First-principles data

## tetragonal BaPbTi2O6 [P4/mmm, No. 123]
PBE results
unit cell volume: 128.1 Å³
number of formula units Z: 1

## hexagonal Zr6FeIn2 [P-62m, No. 189]
r2SCAN results
unit-cell volume: 195.3 Å³
number of atoms in the cell: 9

## trigonal KBaVF6 [P3m1, No. 156]
r2SCAN+U results
unit cell volume: 128.7 Å³
number of formula units Z: 1

## tetragonal LaMnRuP2 [I-4m2, No. 119]
MACE-MPA-0 (machine-learned potential) results
unit cell volume: 168.4 Å³
number of atoms in the cell: 10